- sinoite (disilicon dinitride oxide): DFT-r2SCAN bandgap temperature coefficient dE_g/dT at 300 K -0.63 meV/K, zero-point renormalisation (ZPR) of E<sub>g</sub> -614 meV, band-gap renormalisation ΔE<sub>g</sub> at T = 300 K -711 meV, E<sub>g</sub>(300 K) − E<sub>g</sub>(0 K) -97 meV, average high-frequency dielectric constant ε<sub>∞</sub> 3.20
- ZnAlON [Pmc2<sub>1</sub>, No. 26]: DFT-r2SCAN explicit (electron-phonon) part of the temperature derivative of the energy gap at 300 K -0.43 meV/K, explicit (electron-phonon) part of the zero-point shift of E<sub>g</sub> -287 meV, constant-volume vibrational band-gap renormalisation at 300 K -357 meV
- MgB<sub>9</sub>N [R-3m, No. 166]: DFT-r2SCAN thermal-expansion term (dE_g/dT)_TE at 300 K 0.02 meV/K, lattice expansion contribution to the zero-point renormalization of the band gap 13 meV, ΔE<sub>g</sub>(300 K) from thermal expansion (incl. zero-point) 16 meV
- Mg<sub>3</sub>ZnSe<sub>4</sub> [P-43m, No. 215]: DFT-r2SCAN bandgap temperature coefficient dE_g/dT at 300 K -0.76 meV/K, zero-point renormalisation (ZPR) of E<sub>g</sub> -151 meV, band-gap renormalisation ΔE<sub>g</sub> at T = 300 K -305 meV, E<sub>g</sub>(300 K) − E<sub>g</sub>(0 K) -154 meV, average high-frequency dielectric constant ε<sub>∞</sub> 4.70